Calculated properties

| Compound | Symmetry | Case | Functional | Result |
|---|---|---|---|---|
| NaBaB9O15 | R3c | - | DFT (r2SCAN) | B0 50 GPa |
| Ca2PtAlO6 | P21/c | - | DFT (r2SCAN) | rms vibrational amplitude of Al in the a direction at 298 K 0.062 Å; b-axis RMS displacement of Al at 298 K 0.062 Å; square root of the c-axis mean-square displacement (MSD) of Al at 298 K 0.061 Å; rms vibrational amplitude of O in the a direction at 298 K 0.074 Å; b-axis RMS displacement of O at 298 K 0.076 Å; square root of the c-axis mean-square displacement (MSD) of O at 298 K 0.075 Å |
| FeCoB2 | P21/m | - | DFT (r2SCAN) | largest local moment 1.88 Bohr magnetons; μ_0M_s 0.00 T; absolute DOS spin polarization at EF 0.00 %; lowest energy among non-FM spin configurations, referenced to FM -46 meV per magnetic atom |
| Cu27Ag13 | P1 | (011) facet | DFT (r2SCAN) | specific surface energy 1.3 J/m2 |
| TiIr | Cmcm | - | AM05 | D(E) averaged from about 0.2 eV below to about 0.2 eV above EF 0.872 states/eV per atom |
| CdSb2F12 | P-1 | - | r2SCAN+rVV10 | mean atoms-in-molecules (AIM) charge on Cd 1.59 e; mean atoms-in-molecules (AIM) charge on Sb 3.40 e; mean atoms-in-molecules (AIM) charge on F -0.70 e |
| MgRuPdSn | F-43m | - | DFT (r2SCAN) | Mg–Pd nearest-neighbor distance 2.75 Å; Mg–Ru nearest-neighbor distance 2.75 Å; Ru–Sn nearest-neighbor distance 2.75 Å |
| Ca3Ni2Cu2P4 | P-3m1 | - | DFT (r2SCAN) | shear modulus of elasticity 55.4 GPa; Young's modulus (Y) 138 GPa; Poisson's ratio (μ) 0.25; mass density 4.26 g/cc; B 88.8 GPa; universal anisotropy 0.13 |
| C7H11NO4S | P-1 | - | hybrid DFT (HSE06) | theoretical minimum direct band gap 5.21 eV; theoretical fundamental gap including spin–orbit effects 5.21 eV |
| thallium(I) borohydride | F-43m | - | DFT (r2SCAN) | 1s-projected electron count per H site in the occupied bands 1.0; occupied H 1s band centre relative to the VBM -2.89 eV |
| CaHf2Pd9 | P4/mmm | - | DFT (r2SCAN) | Hf–Pd nearest-neighbor distance 2.74 Å; dNN(Pd–Pd) 2.79 Å; Ca–Pd nearest-neighbor distance 2.84 Å |
| In2GaSn3 | C2/m | - | DFT (r2SCAN) | real permittivity ε′ at 633 nm -41; imaginary dielectric function ε2(633 nm) 16 |
| Ta2NbSi2 | P4/mbm | - | DFT (r2SCAN) | theoretical bandgap energy 0.0 eV |
| Sc4Pt2ZnGa | R-3m | - | DFT (r2SCAN) | avg. Im ε_inter for λ from 800 to 2500 nm 30 |
| C32H36N2 | P-1 | - | r2SCAN+rVV10 | effective electron mass at 16° to the a direction 0.93 m_e; electron effective mass at 17° from the normal to the ac plane 4.3 m_e |
| P4O7S | P-1 | - | r2SCAN+rVV10 | E_hull 80 meV/atom; E_coh 4.82 eV atom⁻¹; mass density 2.46 g/cc |